DFT results

1. Zn2GeSiAs4 (I-4): AMSET without the carriers' screening of phonons (r2SCAN's bands fitted to HSE06's, with spin-orbit coupling) n-type Seebeck coefficient S (10¹⁹ cm⁻³, 900 K, AMSET) -350 uV/K, Fröhlich scattering rate for electrons in the pristine material at 900 K 28.2 per ps, fraction of electron scattering due to polar phonons in the pure crystal at 900 K 76 %, σ (AMSET, ne = 10¹⁹ cm⁻³, T = 900 K) 193 S/cm
2. cubic aluminium antimonide, temperature: 900, carriers: electrons, doping: 19: AMSET, without screening, in r2SCAN with spin-orbit coupling n-type Seebeck coefficient S (10¹⁹ cm⁻³, 900 K, AMSET) -481 uV/K
3. ordered PbSe0.5S0.5 (R-3m), temperature: 900, bands: hse06, carriers: electrons, doping: 19: AMSET without the carriers' screening of phonons (r2SCAN's bands fitted to HSE06's, with spin-orbit coupling) n-type Seebeck coefficient S (10¹⁹ cm⁻³, 900 K, AMSET) -203 uV/K, peak n-type thermoelectric power factor S²σ at 900 K from AMSET 15.7 μW/(cm K²), (S²σ)_max along the best-performing axis (n-type, T = 900 K, AMSET) 15.7 μW/(cm K²), n-type power factor anisotropy at 900 K (AMSET, best-axis peak over worst-axis value at the same doping) 1.0, peak dimensionless figure of merit for electron carriers at 900 K with an assumed phonon thermal conductivity κph 0.64